DFT results

Y2NiAlO6 (P21/c) by r2SCAN+U => 44 component of the elastic stiffness tensor in Voigt notation 133 GPa, 55 component of the elastic stiffness tensor in Voigt notation 109 GPa, 66 component of the elastic stiffness tensor in Voigt notation 71.6 GPa, 15 component of the elastic stiffness tensor in Voigt notation 12.8 GPa, 25 component of the elastic stiffness tensor in Voigt notation -14.1 GPa, 35 component of the elastic stiffness tensor in Voigt notation 6.6 GPa
CoFeSe2 (P-4m2) by r2SCAN+rVV10 => 11 component of the elastic stiffness tensor in Voigt notation 83.4 GPa, 12 component of the elastic stiffness tensor in Voigt notation 20.3 GPa, 13 component of the elastic stiffness tensor in Voigt notation 15.3 GPa, 33 component of the elastic stiffness tensor in Voigt notation 31.0 GPa, 44 component of the elastic stiffness tensor in Voigt notation 14.5 GPa, 66 component of the elastic stiffness tensor in Voigt notation 31.3 GPa
CuGaP2Cl4 (No. 68) by r2SCAN+rVV10 => 11 component of the elastic stiffness tensor in Voigt notation 27.4 GPa, 12 component of the elastic stiffness tensor in Voigt notation 5.8 GPa, 13 component of the elastic stiffness tensor in Voigt notation 13.1 GPa, 22 component of the elastic stiffness tensor in Voigt notation 27.2 GPa, 23 component of the elastic stiffness tensor in Voigt notation 8.7 GPa, 33 component of the elastic stiffness tensor in Voigt notation 21.2 GPa
Y6GeAs2S3 (No. 12) by r2SCAN => 46 component of the elastic stiffness tensor in Voigt notation -9.2 GPa
SrNi(SO4)2 (No. 148) by r2SCAN+U => 15 component of the elastic stiffness tensor in Voigt notation 1.6 GPa
La4Mg3Zn (No. 123) by r2SCAN => 11 component of the elastic stiffness tensor in Voigt notation 50.6 GPa, 12 component of the elastic stiffness tensor in Voigt notation 33.1 GPa, 13 component of the elastic stiffness tensor in Voigt notation 30.4 GPa, 33 component of the elastic stiffness tensor in Voigt notation 46.3 GPa, 44 component of the elastic stiffness tensor in Voigt notation 36.3 GPa, 66 component of the elastic stiffness tensor in Voigt notation 35.7 GPa
Mn2FeGe5 (No. 118) by r2SCAN => 11 component of the elastic stiffness tensor in Voigt notation 189 GPa, 12 component of the elastic stiffness tensor in Voigt notation 56.2 GPa, 13 component of the elastic stiffness tensor in Voigt notation 30.0 GPa, 33 component of the elastic stiffness tensor in Voigt notation 160 GPa, 44 component of the elastic stiffness tensor in Voigt notation 74.4 GPa, 66 component of the elastic stiffness tensor in Voigt notation 87.2 GPa
La2Ag6Zn (No. 164) by r2SCAN => 11 component of the elastic stiffness tensor in Voigt notation 86.7 GPa, 12 component of the elastic stiffness tensor in Voigt notation 57.9 GPa, 13 component of the elastic stiffness tensor in Voigt notation 71.6 GPa, 33 component of the elastic stiffness tensor in Voigt notation 93.6 GPa, 44 component of the elastic stiffness tensor in Voigt notation 19.5 GPa, 14 component of the elastic stiffness tensor in Voigt notation 11.7 GPa
Mg2Sn2As3P (No. 5) by r2SCAN+rVV10 => 44 component of the elastic stiffness tensor in Voigt notation 33.4 GPa, 55 component of the elastic stiffness tensor in Voigt notation 22.5 GPa, 66 component of the elastic stiffness tensor in Voigt notation 35.8 GPa, 15 component of the elastic stiffness tensor in Voigt notation -10.5 GPa, 25 component of the elastic stiffness tensor in Voigt notation 1.0 GPa, 35 component of the elastic stiffness tensor in Voigt notation 9.8 GPa
Mg5P8 (No. 12) by r2SCAN => 11 component of the elastic stiffness tensor in Voigt notation 136 GPa, 12 component of the elastic stiffness tensor in Voigt notation 35.6 GPa, 13 component of the elastic stiffness tensor in Voigt notation 30.5 GPa, 22 component of the elastic stiffness tensor in Voigt notation 134 GPa, 23 component of the elastic stiffness tensor in Voigt notation 26.8 GPa, 33 component of the elastic stiffness tensor in Voigt notation 146 GPa
Ti2Ni-type Mg2Pd by r2SCAN => 11 component of the elastic stiffness tensor in Voigt notation 117 GPa, 12 component of the elastic stiffness tensor in Voigt notation 53.5 GPa, 44 component of the elastic stiffness tensor in Voigt notation 31.6 GPa
Pt5GeSb (No. 123) by r2SCAN => 11 component of the elastic stiffness tensor in Voigt notation 262 GPa, 12 component of the elastic stiffness tensor in Voigt notation 203 GPa, 13 component of the elastic stiffness tensor in Voigt notation 167 GPa, 33 component of the elastic stiffness tensor in Voigt notation 244 GPa, 44 component of the elastic stiffness tensor in Voigt notation 6.1 GPa, 66 component of the elastic stiffness tensor in Voigt notation 93.2 GPa
CH8N4O4S (P-1) by r2SCAN+rVV10 => 45 component of the elastic stiffness tensor in Voigt notation -0.4 GPa, 46 component of the elastic stiffness tensor in Voigt notation -1.4 GPa, 56 component of the elastic stiffness tensor in Voigt notation 0.4 GPa
Tb2OsB6 (No. 55) by r2SCAN => 11 component of the elastic stiffness tensor in Voigt notation 459 GPa, 12 component of the elastic stiffness tensor in Voigt notation 61.1 GPa, 13 component of the elastic stiffness tensor in Voigt notation 118 GPa, 22 component of the elastic stiffness tensor in Voigt notation 497 GPa, 23 component of the elastic stiffness tensor in Voigt notation 97.5 GPa, 33 component of the elastic stiffness tensor in Voigt notation 440 GPa
CuCrTiSe4 (No. 74) by r2SCAN => 44 component of the elastic stiffness tensor in Voigt notation 36.6 GPa, 55 component of the elastic stiffness tensor in Voigt notation 34.2 GPa, 66 component of the elastic stiffness tensor in Voigt notation 27.1 GPa
orthorhombic Sr2Ge by r2SCAN => 44 component of the elastic stiffness tensor in Voigt notation 15.3 GPa, 55 component of the elastic stiffness tensor in Voigt notation 17.0 GPa, 66 component of the elastic stiffness tensor in Voigt notation 26.8 GPa